Simulation summary

| compound | symmetry | theory | remark | result |
|---|---|---|---|---|
| CaLaYAg | P4mm | r²SCAN | metallic, and in good metals electrons carry most of the heat | electronic thermal conductivity by Wiedemann Franz at 300 K (PBEsol) 8.2 W/(m K); bulk over shear modulus 1.79; longitudinal sound speed 3.37 km/s; transverse sound speed 1.91 km/s; mean sound speed 2.13 km/s; Debye temperature 200 K; minimum lattice thermal conductivity 0.40 W/(m K) |
| intermetallic Zr2AgAu | No. 99 | r²SCAN | metallic, and in good metals electrons carry most of the heat | electronic thermal conductivity by Wiedemann Franz at 300 K 44 W/(m K); bulk over shear modulus 2.26; longitudinal sound speed 4.47 km/s; transverse sound speed 2.36 km/s; mean sound speed 2.64 km/s; Debye temperature 289 K; minimum lattice thermal conductivity 0.70 W/(m K) |